DFT results

Calculations on ordered Sr0.5Ca0.5I0.5Br1.5 (P2_1) with a learned potential, harmonic, on a structure that the potential relaxed and DFT didn't yield an upper edge divided by lower edge of the lowest-frequency gap in the phonon spectrum computed with a machine-learning force field (1 without a gap) of 1, a ZPE (MLIP) of 19.3 meV per atom and a vibrational entropy at 298 K from a machine-learning potential of 136.8 J/(mol K).
Calculations on LiZnSiPN4 (I-4) (element: N) with a learned potential, harmonic, on a structure that the potential relaxed and DFT didn't yield an upper edge divided by lower edge of the lowest-frequency gap in the phonon spectrum computed with a machine-learning force field (1 without a gap) of 1.04, a ZPE (MLIP) of 102.8 meV per atom, a vibrational entropy at 298 K from a machine-learning potential of 89.6 J/(mol K), a centroid of the N partial VDOS from a machine-learned force field (MLFF) of 667 cm^-1 and a one-dimensional root-mean-square displacement of nitrogen at 298 K (MLIP) of 0.061 Å.
Calculations on TlGaSn2Se6 (P1) (element: Tl) with PET-MAD, harmonic (on a structure that the potential relaxed and DFT didn't) yield an upper edge divided by lower edge of the lowest-frequency gap in the phonon spectrum computed with a machine-learning force field (1 without a gap) of 1.47, a ZPE (MLIP) of 23.4 meV per atom, a vibrational entropy at 298 K from a machine-learning potential of 455 J/(mol K), a constant-volume heat capacity C_V at 298 K (MLIP, harmonic approximation) of 239 J/(mol K) and a centroid of the Tl partial VDOS from a machine-learned force field (MLFF) of 22 cm^-1.
With a learned potential, harmonic, on a structure that the potential relaxed and DFT didn't, we obtain for TiNbSn (Cmcm) (element: Sn) an upper edge divided by lower edge of the lowest-frequency gap in the phonon spectrum computed with a machine-learning force field (1 without a gap) of 1, a ZPE (MLIP) of 32.7 meV per atom, a vibrational entropy at 298 K from a machine-learning potential of 94.5 J/(mol K), a centroid of the Sn partial VDOS from a machine-learned force field (MLFF) of 138 cm^-1 and a one-dimensional root-mean-square displacement of tin at 298 K (MLIP) of 0.071 Å.
Calculations on Li3PS4 (P-43m) with a learned potential, harmonic, on a structure that the potential relaxed and DFT didn't yield an upper edge divided by lower edge of the lowest-frequency gap in the phonon spectrum computed with a machine-learning force field (1 without a gap) of 1.7, a ZPE (MLIP) of 53.8 meV per atom and a vibrational entropy at 298 K from a machine-learning potential of 200.8 J/(mol K).
With a learned potential, harmonic, on a structure that the potential relaxed and DFT didn't, we obtain for KAgSe (P2_13) (element: K) an upper edge divided by lower edge of the lowest-frequency gap in the phonon spectrum computed with a machine-learning force field (1 without a gap) of 1.17, a ZPE (MLIP) of 20.1 meV per atom, a vibrational entropy at 298 K from a machine-learning potential of 136.2 J/(mol K), a centroid of the K partial VDOS from a machine-learned force field (MLFF) of 112 cm^-1 and a one-dimensional root-mean-square displacement of potassium at 298 K (MLIP) of 0.173 Å.
With a learned potential, harmonic, on a structure that the potential relaxed and DFT didn't, we obtain for epsilon-Au3In (element: Au) an upper edge divided by lower edge of the lowest-frequency gap in the phonon spectrum computed with a machine-learning force field (1 without a gap) of 1, a ZPE (MLIP) of 16.4 meV per atom, a vibrational entropy at 298 K from a machine-learning potential of 195.2 J/(mol K), a centroid of the Au partial VDOS from a machine-learned force field (MLFF) of 80 cm^-1 and a one-dimensional root-mean-square displacement of gold at 298 K (MLIP) of 0.104 Å.
With PET-MAD, harmonic (on a structure that the potential relaxed and DFT didn't), we obtain for BaCu5S4 (Cm) an upper edge divided by lower edge of the lowest-frequency gap in the phonon spectrum computed with a machine-learning force field (1 without a gap) of 1.09, a ZPE (MLIP) of 31.2 meV per atom, a vibrational entropy at 298 K from a machine-learning potential of 358 J/(mol K) and a constant-volume heat capacity C_V at 298 K (MLIP, harmonic approximation) of 233 J/(mol K).
Calculations on K4Na5Li3S6O24 (P3) with a learned potential, harmonic, on a structure that the potential relaxed and DFT didn't yield an upper edge divided by lower edge of the lowest-frequency gap in the phonon spectrum computed with a machine-learning force field (1 without a gap) of 1.22, a ZPE (MLIP) of 81.5 meV per atom and a vibrational entropy at 298 K from a machine-learning potential of 924 J/(mol K).
Calculations on Cs2TlSrBr5 (Cmc2_1) with PET-MAD, harmonic (on a structure that the potential relaxed and DFT didn't) yield an upper edge divided by lower edge of the lowest-frequency gap in the phonon spectrum computed with a machine-learning force field (1 without a gap) of 1, a ZPE (MLIP) of 12.6 meV per atom, a vibrational entropy at 298 K from a machine-learning potential of 523.8 J/(mol K) and a constant-volume heat capacity C_V at 298 K (MLIP, harmonic approximation) of 221.4 J/(mol K).
With PET-MAD, harmonic (on a structure that the potential relaxed and DFT didn't), we obtain for CsICl (I4/mmm) (element: Cs) an upper edge divided by lower edge of the lowest-frequency gap in the phonon spectrum computed with a machine-learning force field (1 without a gap) of 1.37, a ZPE (MLIP) of 14.9 meV per atom, a vibrational entropy at 298 K from a machine-learning potential of 159.9 J/(mol K), a constant-volume heat capacity C_V at 298 K (MLIP, harmonic approximation) of 73.5 J/(mol K) and a centroid of the Cs partial VDOS from a machine-learned force field (MLFF) of 52 cm^-1.
In experiments on Na3AlF6 (cryolite, monoclinic, P21/c), the standard entropy is 238 J/(mol K) (298 K). Calculations on Na3AlF6 (R3) with a learned potential, harmonic, on a structure that the potential relaxed and DFT didn't yield an upper edge divided by lower edge of the lowest-frequency gap in the phonon spectrum computed with a machine-learning force field (1 without a gap) of 1.06, a ZPE (MLIP) of 54.7 meV per atom and a vibrational entropy at 298 K from a machine-learning potential of 229 J/(mol K).
With a learned potential, harmonic, on a structure that the potential relaxed and DFT didn't, we obtain for KAsF6 (R3m) an upper edge divided by lower edge of the lowest-frequency gap in the phonon spectrum computed with a machine-learning force field (1 without a gap) of 1.09, a ZPE (MLIP) of 61.3 meV per atom and a vibrational entropy at 298 K from a machine-learning potential of 208.8 J/(mol K).
Calculations on Ir3CuZn2Al2 (P4/mmm) (element: Cu) with PET-OMAD, harmonic, on a structure that the potential relaxed and DFT didn't yield an upper edge divided by lower edge of the lowest-frequency gap in the phonon spectrum computed with a machine-learning force field (1 without a gap) of 1.19, a ZPE (MLIP) of 35.4 meV per atom, a vibrational entropy at 298 K from a machine-learning potential of 248.8 J/(mol K), a centroid of the Cu partial VDOS from a machine-learned force field (MLFF) of 150 cm^-1, a mean force constant ⟨F⟩ of copper calculated with a machine-learning interatomic potential of 94 N/m and a one-dimensional root-mean-square displacement of copper at 0 K (MLIP) of 0.0452 Å.
With PET-MAD, harmonic, on a structure that the potential relaxed and DFT didn't, we obtain for Lu2SnTe4 (C2/c) an upper edge divided by lower edge of the lowest-frequency gap in the phonon spectrum computed with a machine-learning force field (1 without a gap) of 1, a ZPE (MLIP) of 16.9 meV per atom and a vibrational entropy at 298 K from a machine-learning potential of 336.0 J/(mol K).
Calculations on LiH3SeO5 (Cc) with a learned potential, harmonic, on a structure that the potential relaxed and DFT didn't yield an upper edge divided by lower edge of the lowest-frequency gap in the phonon spectrum computed with a machine-learning force field (1 without a gap) of 1.06, a ZPE (MLIP) of 149.4 meV per atom and a vibrational entropy at 298 K from a machine-learning potential of 152 J/(mol K).
Calculations on ordered K0.5Na0.5InSe2 (I422) (element: Na) with a learned potential, harmonic, on a structure that the potential relaxed and DFT didn't yield an upper edge divided by lower edge of the lowest-frequency gap in the phonon spectrum computed with a machine-learning force field (1 without a gap) of 1, a ZPE (MLIP) of 23.1 meV per atom, a vibrational entropy at 298 K from a machine-learning potential of 168.8 J/(mol K), a centroid of the Na partial VDOS from a machine-learned force field (MLFF) of 76 cm^-1 and a one-dimensional root-mean-square displacement of sodium at 298 K (MLIP) of 0.327 Å.
Calculations on Ti4N5 (I4/m) with a learned potential, harmonic, on a structure that the potential relaxed and DFT didn't yield an upper edge divided by lower edge of the lowest-frequency gap in the phonon spectrum computed with a machine-learning force field (1 without a gap) of 1, a ZPE (MLIP) of 77.0 meV per atom and a vibrational entropy at 298 K from a machine-learning potential of 130.5 J/(mol K).
Calculations on ordered Ba1.75Ca0.25NdZn6 (Cm) with a learned potential, harmonic, on a structure that the potential relaxed and DFT didn't yield an upper edge divided by lower edge of the lowest-frequency gap in the phonon spectrum computed with a machine-learning force field (1 without a gap) of 1, a ZPE (MLIP) of 19.3 meV per atom and a vibrational entropy at 298 K from a machine-learning potential of 400.5 J/(mol K).
Calculations on NaHf3N4 (R-3m) (element: Na) with PET-MAD, harmonic (on a structure that the potential relaxed and DFT didn't) yield an upper edge divided by lower edge of the lowest-frequency gap in the phonon spectrum computed with a machine-learning force field (1 without a gap) of 1.27, a ZPE (MLIP) of 58.8 meV per atom, a vibrational entropy at 298 K from a machine-learning potential of 178.4 J/(mol K), a constant-volume heat capacity C_V at 298 K (MLIP, harmonic approximation) of 160.0 J/(mol K), a centroid of the Na partial VDOS from a machine-learned force field (MLFF) of 209 cm^-1 and a one-dimensional root-mean-square displacement of sodium at 298 K (MLIP) of 0.096 Å.
With a learned potential, harmonic, on a structure that the potential relaxed and DFT didn't, we obtain for Ca8Si17O36F12 (P2) an upper edge divided by lower edge of the lowest-frequency gap in the phonon spectrum computed with a machine-learning force field (1 without a gap) of 1.12, a ZPE (MLIP) of 89.8 meV per atom and a vibrational entropy at 298 K from a machine-learning potential of 1183 J/(mol K).
With a learned potential, harmonic, on a structure that the potential relaxed and DFT didn't, we obtain for Li2HfCl4F2 (I4/mmm) an upper edge divided by lower edge of the lowest-frequency gap in the phonon spectrum computed with a machine-learning force field (1 without a gap) of 1, a ZPE (MLIP) of 42.6 meV per atom and a vibrational entropy at 298 K from a machine-learning potential of 281.7 J/(mol K).
Calculations on BeGaReO6 (P2_1) with a learned potential, harmonic, on a structure that the potential relaxed and DFT didn't yield an upper edge divided by lower edge of the lowest-frequency gap in the phonon spectrum computed with a machine-learning force field (1 without a gap) of 1.06, a ZPE (MLIP) of 83.6 meV per atom and a vibrational entropy at 298 K from a machine-learning potential of 173.7 J/(mol K).
As measured, CaAl2O4 (P21/c) has a standard entropy of 114 J/(mol K) (298 K). Calculations on CaAl2O4 (P63) with a learned potential, harmonic, on a structure that the potential relaxed and DFT didn't yield an upper edge divided by lower edge of the lowest-frequency gap in the phonon spectrum computed with a machine-learning force field (1 without a gap) of 1.04, a ZPE (MLIP) of 83.3 meV per atom and a vibrational entropy at 298 K from a machine-learning potential of 111.3 J/(mol K).